formula & space group & system & functional & remark & result \\
\hline
Sr₂MgAu₃As₄ & P4̄m2, #115 & - & r²SCAN & - & real relative permittivity (n² − k²) at 633 nm 6.2; ε″(633 nm) 12 \\
ordered ZnGa₁.₇₅Al₀.₂₅ & P3̄m1, #164 & - & r²SCAN & metallic, and in good metals electrons carry most of the heat & B/G 2.88; longitudinal sound velocity 3.95 km s⁻¹; transverse sound velocity 1.92 km s⁻¹; average sound speed v_avg 2.16 km s⁻¹; Debye temp. 251 K; minimum lattice thermal conductivity 0.66 W m-1 K-1 \\
BaCoAuP & P4/nmm, #129 & - & GGA-PBEsol & - & electronic DOS in a window of about ±0.2 eV centered on the Fermi energy 0.671 states/eV per atom; spin polarization near E_F 17.28 %; maximum spin magnetic moment on a single atom 0.380 μB; Voigt–Reuss–Hill shear modulus 33.61 GPa; Young's modulus (Voigt–Reuss–Hill average) 88.11 GPa; elastic constant C11 142.2 GPa \\
C₃₄H₂₈CaN₂O₈P₂ & C2, #5 & - & r2SCAN+rVV10 & - & B/G 2.48; longitudinal sound velocity 3.93 km s⁻¹; transverse sound velocity 2.01 km s⁻¹; average sound speed v_avg 2.25 km s⁻¹; Debye temp. 311 K; minimum lattice thermal conductivity 0.95 W m-1 K-1 \\
Nb3MnB7 & Cmcm & - & r²SCAN & - & highest spin moment in any atom-centred sphere 1.51 μB \\
Zr2IrAl & P21/m & - & r²SCAN & - & CIE L* 77; redness (a*) -1; color parameter b* 5; C*_ab 5 \\
Ba₄OBr₆ & P6₃mc, #186 & - & r2SCAN+rVV10 shifted to the HSE06 gap & - & E_onset (direct absorption, α = 1/μm) 5.86 eV; computed absorption threshold measured from the band-gap energy 0.15 eV; E_onset (direct absorption, α = 10/μm) 6.22 eV; α at 589 nm (direct transitions only) 0.00 per μm; maximum theoretical PV efficiency for a 0.5-micrometer-thick absorber (direct absorption only) 0.0 % \\
CaN6 & Fddd & - & r2SCAN+D3(BJ) & - & average volume per atom 13.0 Å^3/atom \\
PdIrF6 & P-31c & - & r²SCAN & - & electron effective mass m_e* along the c direction 9.0 m_0 \\
Sr₂MnTiO₆ & Fm3̄m, #225 & - & HSE & - & electronic contribution to the dielectric constant 5.79; optical refractive index 2.41; birefringence δ 0.000; optical reflectivity at photon energies below E_g 0.170; α_el 16.8 Å³ per formula unit \\
β-Si3N4 & P63/m & Mg on Si's site & r2SCAN with HSE06 band edges & further charges may be stable & zero-phonon line for electron capture in charge state -1 4.15 eV; lattice reorganization energy λ (e⁻ capture, initial q = -1) 0.82 eV; avg. phonon energy (e⁻ capture at q = -1) 93 meV; lower bound on the electron–phonon coupling strength (Huang–Rhys S) for electron capture at defect charge -1 8.9; classical electron capture barrier for charge state -1 3.37 eV; peak photon energy emitted if electron capture by the -1 charge state is radiative 3.33 eV \\
Na₂HoMoO₄(PO₄) & Ibca, #73 & - & r²SCAN & - & b-axis hole effective mass 9.7 m_0; hole effective mass along [100] 13 m_0; m*_h,∥c 21 m_0 \\